Simulation summary

- Ag6SbO6 (space group P-31c): r²SCAN total spin moment 0.99 μB per formula unit
- W3Co4Ag (space group P3m1): GGA-PBEsol (remark: another spin order may be lower) total spin moment 4.02 μB per formula unit
- USi (space group Pnma): GGA-PBEsol (remark: other calculations of this phase find no net moment) total spin moment 1.24 μB per formula unit
- SrCu4TiO(PO4)4 (space group P4212): r²SCAN total spin moment 0.00 μB per formula unit
- Na2CdZnBr4 (space group I-42m): r²SCAN total spin moment 0.00 μB per formula unit
- K2NaCrCl6 (space group Fm-3m): r2SCAN+U+rVV10 total spin moment 0.00 μB per formula unit
- InAs2O6 (space group P63): HSE total spin moment 0.00 μB per formula unit
- MoAlF6 (space group Fm-3m): HSE (remark: other calculations of this phase find no net moment) total spin moment 3.00 μB per formula unit